Computed values

Task: estimate the DFT (r2SCAN) result for a neutral vacant phosphorus site (VP) in Sr3(BO3)P (space group P63/mmc) (at the P-rich extreme).
Answer: E_f (unrelaxed) 4.84 eV and total magnetic moment change ΔM 1 Bohr magnetons

Q: What does DFT (r2SCAN) give for a neutral Mg vacancy in MgCu2 (space group Fd-3m) (Mg-rich)?
A: The E_f (unrelaxed) is 1.78 eV and the total magnetic moment change ΔM is 0.0 Bohr magnetons.

Q: What does DFT (r2SCAN) give for a neutral vacant yttrium site (VY) in Y3Pt4Ge6 (space group P21/m) (2e (0.77, 0.25, 0.06), Y-rich environment)?
A: The E_f (unrelaxed) is 3.91 eV and the total magnetic moment change ΔM is 0.0 Bohr magnetons.

Q: What does DFT (r2SCAN) give for a neutral Cd vacancy in Ca2CdP2 (space group Cmc21) (Cd-rich)?
A: The E_f (unrelaxed) is 2.89 eV and the total magnetic moment change ΔM is 0.0 Bohr magnetons.

Task: estimate the DFT (r2SCAN) result for a neutral vacant barium site (VBa) in Ba11In6O3 (space group I4/mcm) (16i, frac. coords. 0.13 0.13 0.25, μ_Ba at the Ba-rich limit).
Answer: E_f (unrelaxed) 2.61 eV

Task: estimate the DFT (r2SCAN) result for a neutral vacant lithium site (VLi) in Li2TaNbO6 (space group R3) (3a position, fractional coordinates 0, 0, 0, lithium-rich environment).
Answer: E_f (unrelaxed) 5.89 eV and total magnetic moment change ΔM 0.9 Bohr magnetons

Task: estimate the DFT (r2SCAN) result for a neutral vacant phosphorus site (VP) in RhPSe (space group P213) (at the P-rich extreme) (remark: ends as Se on P's site beside a vacancy of Se).
Answer: E_f (unrelaxed) 3.88 eV

Task: estimate the r2SCAN+rVV10 result for a neutral vacant selenium site (VSe) in germanium diselenide (space group Ibam) (at the Se-rich extreme).
Answer: E_f (unrelaxed) 2.50 eV and total magnetic moment change ΔM 0.0 Bohr magnetons

Task: estimate the DFT (r2SCAN) result for a neutral Hf vacancy in Hf3Al3C5 (space group P63/mmc) (site 4f at 1/3 2/3 0.59, Hf-rich).
Answer: E_f (unrelaxed) 7.98 eV